| Formula | Symmetry | System | Functional | Remark | Electron effective mass [m_0] |
|---|---|---|---|---|---|
| trigonal Ac3 Cu1 Ga2 O9 | P-3m1 | - | r²SCAN | - | 0.91 |
| rhombohedral O6 Sn1 Sr1 Ti2 | R3 | - | r²SCAN | doubtful | 4.46 |
| Rb2ScSbSe4 | P2/m | - | HSE06 | - | 0.33 |
| PbBeGeO4 | Cm | - | r²SCAN | - | 1.40 |
| C14H18N12NiO8 | P-1 | - | r2SCAN+rVV10 | - | 8.60 |
| rhombohedral Li3 Se8 Sm3 Zr1 | R-3m | - | r2SCAN+rVV10 | - | 0.57 |
| tetragonal Cd1 Pb4 S5 | I4/mmm | under uniaxial strain of +1% in the [100] direction | r²SCAN | - | 0.26 |
| orthorhombic Bi1 Ga1 Mn1 O5 | Pbam | - | r2SCAN+U | - | 1.90 |
| monoclinic Bi1 Sb1 Sc2 Se6 | Cm | - | rVV10 | - | 0.42 |
| orthorhombic Au1 Ca1 Rb1 S2 | Cmme | - | r2SCAN+SOC | - | 0.62 |
| monoclinic Ba3 Mn1 Mo2 O9 | C2 | - | r2SCAN+U | - | 1.00 |
| SrBi6O4(PO4)4 | P-1 | - | r²SCAN | - | 1.70 |
| triclinic Na1 O6 Si2 Tb1 | P-1 | - | r²SCAN | - | 0.57 |
| rhombohedral C4 Cd3 O12 Pb1 | R32 | - | r²SCAN | - | 3.60 |
| monoclinic Ga1 O8 V3 | Cm | - | r2SCAN+U | - | 4.70 |
| Zr2Pt2GaAs | I-42d | - | r²SCAN | doubtful | 0.74 |